We ran DFT (r2SCAN) on Ta₅W₄ in I4/mmm and found that its cell volume (Z = 2) is 306.7 Å³.